First-principles data

Compound & Symmetry & System & Functional & Solution energy of Cu [eV] & Enthalpy of solution of Cu at saturation [eV] & Cu impurity relaxation volume Ω$_{rel}$ [Å^3] & ΔH$_{sol}$(saturation) − ΔH$_{sol}$(elemental reference) [eV] \\
\hline
C4 Mo1 W3 & P$\bar{6}$m2, No. 187 & dilute Cu impurity & r2SCAN & 4.11 & 4.11 & -0.7 & 0.00 \\